[r2SCAN+rVV10] hexagonal BeO(10-10) grown on cubic Rh(100) (remark: this method missed its lab check): out-of-plane static ε_r of the film = 6.70